{"compound": "RuIrGeSi", "space_group": "P4mm, #99", "method": "SG4", "cell volume [Å³]": 53.42, "number of formula units Z": 1}
{"compound": "La2CuAl", "space_group": "P4/mmm, #123", "method": "MACE-MPA-0 (machine-learned potential)", "cell volume [Å³]": 103.0, "number of formula units Z": 1}
{"compound": "B20 AlPt", "space_group": "P213", "method": "PET-OMAD-S (machine-learned potential)", "cell volume (Z = 4) [Å³]": 115.2, "volume per atom [Å³]": 14.41}
{"compound": "Li3PO4", "space_group": "P-43m, #215", "method": "LAK", "cell volume [Å³]": 121.4, "number of formula units Z": 1}
{"compound": "AuCl3", "space_group": "P21/c, #14", "method": "r²SCAN+D4", "cell volume (16 atoms) [Å³]": 424.2, "volume per atom [Å³]": 26.51}
{"compound": "InSe", "space_group": "I4/mmm, #139", "method": "r2SCAN", "cell volume (Z = 4) [Å³]": 200.3, "volume per atom [Å³]": 25.04}
{"compound": "BaS·8H2O", "space_group": "Amm2, #38", "method": "r2SCAN", "cell volume (52 atoms) [Å³]": 430.6}
{"compound": "RhCuAl2", "space_group": "P4/mmm", "method": "PBEsol", "cell volume (4 atoms) [Å³]": 52.19}
{"compound": "KVCl6", "space_group": "F-43m, #216", "method": "r2SCAN", "cell volume [Å³]": 911.5, "number of atoms in the cell": 32}
{"compound": "Mn", "space_group": "Im-3m, #229", "method": "PET-OMat-S (machine-learned potential)", "cell volume (2 atoms) [Å³]": 22.61}
{"compound": "Y2CoP", "space_group": "P21/m", "method": "r2SCAN", "cell volume [Å³]": 164.7, "number of formula units Z": 2}
{"compound": "AgNbO3", "space_group": "Cmcm", "method": "r2SCAN", "cell volume [Å³]": 484.4, "number of atoms in the cell": 40, "volume per atom [Å³]": 12.11}
{"compound": "Cs2SiBrI5", "space_group": "I4mm, #107", "method": "r2SCAN", "cell volume (18 atoms) [Å³]": 758.4}
{"compound": "YTeF", "space_group": "R-3m, #166", "method": "PET-OMAD-S (machine-learned potential)", "cell volume (hexagonal axes) [Å³]": 423.9, "number of formula units Z": 6}
{"compound": "HfPt2S6", "space_group": "C2/m", "method": "PBE+D3(BJ)", "cell volume [Å³]": 348.0, "number of formula units Z": 2, "volume per atom [Å³]": 19.33}
{"compound": "Ga3Al2P4As", "space_group": "R3m, #160", "method": "r2SCAN", "cell volume (hexagonal axes, 30 atoms) [Å³]": 624.5}